[DFT (r2SCAN)] WRe2Fe2CoP3 in Pnma, orthorhombic: bulk modulus B0 = 303 GPa
[r2SCAN+rVV10 and r2SCAN] Hg2CdS3 in Cmc2_1, orthorhombic: elastic modulus c44 = 11.9 GPa, elastic modulus c55 = 11.8 GPa, elastic modulus c66 = 13.1 GPa
[DFT (r2SCAN)] TaCuSi in Pnma, orthorhombic: elastic modulus c44 = 124 GPa, elastic modulus c55 = 106 GPa, elastic modulus c66 = 134 GPa
[DFT (r2SCAN)] YPt2CuGa in I-4m2, tetragonal: yttrium 4d occupation number per atom = 1.9, mean energy of the filled yttrium 4d states measured from the Fermi level = -3.16 eV, platinum 5d occupation number per atom = 9.1, mean energy of the filled platinum 5d states measured from the Fermi level = -3.57 eV, copper 3d occupation number per atom = 9.7, mean energy of the filled copper 3d states measured from the Fermi level = -2.76 eV
[DFT (r2SCAN)] ScInIrO6 in P-31c, trigonal, at 300 K: κ_lat (a axis) = 10 W/m·K, κL,b = 10 W/m·K, lattice thermal conductivity along the c axis = 8.1 W/m·K
[r2SCAN+U] Mg30FeVO32 in P4/mmm, tetragonal: on-site magnetic moment m_Fe = 3.45 Bohr magnetons, on-site magnetic moment m_V = 2.23 Bohr magnetons
[TPSSh] Sc2MnTeO8 in Cmmm, orthorhombic, spins alternating (110) planes: calculated band gap Eg = 1.9 eV
[DFT (r2SCAN)] α-Al2O3 in R-3c: specific isochoric heat capacity cv at T = 298 K = 0.768 kJ/(kg K)
[DFT (r2SCAN)] SrGePN3 in P2_1/c, monoclinic: density = 4.62 g/cm^3, formation energy with respect to competing phases = 144 meV per atom, atomisation energy per atom = 4.64 eV per atom
[DFT (r2SCAN)] YNb2Fe2 in I4/mmm, tetragonal: (ρλ)_max (worst transport axis) = 23.0 ×10⁻¹⁶ Ω m²
[MACE-MPA-0 (machine-learned potential)] NiAlP in F-43m: lowest optical phonon frequency at Γ (imaginary shown as negative) = 221.7 cm-1
[the Bethe-Salpeter equation (on r2SCAN's bands)] lanthanum formate (La(HCO2)3) in R3m, rhombohedral, gap: G0W0: lowest singlet exciton binding energy from the Bethe–Salpeter equation = 2.415 eV, energy of the first bright exciton relative to the lowest singlet exciton = 1316 meV, energy difference ΔE between the first non-dark singlet state and the lowest singlet state = 69 meV, singlet–triplet energy gap ΔEST = 444.8 meV
[PBE0] wurtzite aluminum nitride in P6_3mc, hexagonal, beryllium–gallium defect pair (BeAl–GaAl): E_bind (energy cost of separating the pair) for Be_Al^{0} + Ga_Al^{0} ⇌ (Be_Al-Ga_Al)^{0} = 0.02 eV, E_bind (energy cost of separating the pair) for Be_Al^{-1} + Ga_Al^{0} ⇌ (Be_Al-Ga_Al)^{-1} = 0.03 eV
[r2SCAN shifted to the HSE06 gap] Li2TlGaO4 in I-42m, tetragonal: calculated absorption onset relative to the band gap = 0.04 eV, optical absorption edge at 10 μm⁻¹ (direct transitions only) = 3.25 eV, α at 589 nm (direct transitions only) = 0.00 per μm, ideal solar cell efficiency η (thickness L = 0.5 μm, direct absorption) = 10.0 %
[r2SCAN+U] LaY3Ti4O12 in Pm, monoclinic: energy above the convex hull = 10 meV per atom, density = 5.51 g/cm^3
[DFT (r2SCAN)] LaCu3Ru4O12 in Im-3, cubic: shear elastic modulus = 91 GPa, elastic modulus (E) = 241 GPa
[r2SCAN+rVV10] B1 MgO (100) covered by cubic BaZrO3 (100): work of interfacial separation = 2.07 J m-2, minimum atom–atom distance between film and substrate = 2.18 angstrom, interfacial dipole energy = -0.138 eV
[HSE06 with spin–orbit coupling] Ga3O3(PO4) in R3m, rhombohedral, mobile holes (h⁺): thermoelectric power at 900 K and a carrier density of 1e+18 cm⁻³ = 865 uV/K, thermoelectric power at 900 K and a carrier density of 1e+19 cm⁻³ = 667 uV/K, thermoelectric power at 900 K and a carrier density of 1e+20 cm⁻³ = 468 uV/K, thermoelectric power at 900 K and a carrier density of 1e+21 cm⁻³ = 271 uV/K
[DFT (r2SCAN)] V5Cu4 in I4/mmm, tetragonal: magnetic moment per atom = 0.0 μB per atom
[DFT (r2SCAN)] TiGaGe in Cmcm, orthorhombic: cell volume per atom = 16 Å^3/atom
[GFN1-xTB (tight binding)] TiPt2S2Se4 in P3m1, trigonal, at 2 GPa (remark: doubtful: it relaxed to a cell whose proportions differ from the given one's by over 8%; without LO-TO splitting): highest Γ-point phonon frequency = 277 cm-1
[mBEEF] Hf2WSn3 in R-3m, rhombohedral: E_form = 0.2 eV per atom
[DFT (r2SCAN)] Lu3Au3Sb4 in I-43d, cubic, at 600 K: cubic-to-harmonic force ratio in percent at classical thermal displacements = 28, % of heat-carrying phonon scattering from 4ph processes = 11, coherence contribution to lattice thermal conductivity in percent = 25
[r2SCAN+rVV10] MgCdTe2 in Pmn2_1, orthorhombic: ΔE(VB1–VB2) = 0.00 eV